compound & method & remark & vacuum work function of the separated metal slab [eV] & unrelaxed Wad [J/m^2] \\
\hline
Hf3Ag on amorphous Al2O3 & DFT (r2SCAN) & a learned potential made the glass & 3.634 & 2.740 \\